DFT results

formula & space group & theory & remark & result \\
\hline
PtBaS3 & P6_3/mmc & r2SCAN meta-GGA & elastically unstable & elastic constant (C11) 87.7 GPa; elastic constant (C12) 29.8 GPa; elastic constant (C13) 23.4 GPa; elastic constant (C33) 99.1 GPa; elastic constant (C44) -16.9 GPa \\
ZnSnP2 & P-4m2 & HSE06 + SOC & - & undoped Seebeck coefficient (a, 600 K) -500 μV/K; undoped Seebeck coefficient (a, 900 K) -314 μV/K; undoped Seebeck coefficient (c, 600 K) -411 μV/K; undoped Seebeck coefficient (c, 900 K) -199 μV/K \\
ZrMnSn & P63/mmc & r2SCAN meta-GGA & - & unscreened plasma energy of free electrons 3.64 eV; least unscreened plasma energy over polarisations 2.87 eV; lowest plasmon 16.13 eV; sunlight absorbed by an opaque piece 48 %; daylight through a 10 nm film 27 %; width of hyperbolic range 0.00 eV \\
Cd6HgSeTe6 & R3m & GGA-PBEsol & without LO-TO splitting & highest zone-center phonon 180 cm⁻¹ \\
MnCs2P2O7 & Pnma & r2SCAN+U & - & mean on site force constant (Cs) 34 N/m; mean on site force constant (Mn) 154 N/m; mean on site force constant (P) 1014 N/m; mean on site force constant (O) 340 N/m \\
Ta2C(01-11)/Ag(100) junction & - & r2SCAN+rVV10 & - & work of separation 2.56 J/m²; shortest distance across 2.34 Å; contact potential 0.147 eV \\
BiAl2Ga2Sb3 & C2 & PET-MAD-S 1.6 (machine-learned potential) & - & formation energy -0.18 eV per atom \\
AlGa4Au3Y2 & P-4m2 & r2SCAN meta-GGA & - & interband ε2 (0.5 eV) 41; interband ε2 (0.75 eV) 31; interband ε2 (1 eV) 23; interband ε2 (1.25 eV) 18; interband ε2 (1.5 eV) 19; interband ε2 (2 eV) 20 \\
V4WRu3 & Pmmm & r2SCAN meta-GGA & - & interband ε2 (0.5 eV) 69; interband ε2 (0.75 eV) 56; interband ε2 (1 eV) 48; interband ε2 (1.25 eV) 43; interband ε2 (1.5 eV) 43; interband ε2 (2 eV) 36 \\
Li4O4C & Cm & HSE06 hybrid DFT & - & theoretical band gap 6.19 eV \\
Ag2Br2F & Pnma & r2SCAN meta-GGA & - & resistivity times mean free path along worst axis 93.4 ×10⁻¹⁶ Ω m² \\
AlRb2HF4 & P4/mmm & r2SCAN meta-GGA & - & r2SCAN gap without the coupling 5.83 eV \\
TaW2Pt & Fm-3m & RPA@PBEsol & doubtful: it includes the strain energy of another functional's geometry & formation energy 0.20 eV per atom \\
PuAuCsSe3 & Cmcm & r2SCAN+rVV10 & - & largest spin moment within a sphere 4.32 μB \\
Ag3KRb4F12 & I4/mmm & r2SCAN shifted to the HSE06 gap & - & theoretical onset above band gap 0.05 eV; onset of direct absorption at 10 per μm 1.41 eV; direct absorption at 589 nm 57 per μm; efficiency of an ideal solar cell 0.5 μm thick by direct absorption 31.9 % \\
thallium trichlorostannate & Cmcm & r2SCAN+rVV10 & - & energy above hull 33 meV/atom; cohesive energy 3.15 eV/atom; density 4.92 g/cm³; formation energy with spin-orbit coupling -1.159 eV/atom \\